Simulation summary

[r2SCAN+rVV10] Cs4ZrTe3Se (#62): total magnetic moment per atom = 0.00 Bohr magnetons per atom
[hybrid DFT (HSE06)] NaCu3TiSe4 (P-43m): total magnetic moment per atom = 0.00 Bohr magnetons per atom
[DFT (r2SCAN)] Ga15AlO16(OH)16 (P2): total magnetic moment per atom = 0.00 Bohr magnetons per atom
[r2SCAN+rVV10] Li3Cu2Si (#164): total magnetic moment per atom = 0.00 Bohr magnetons per atom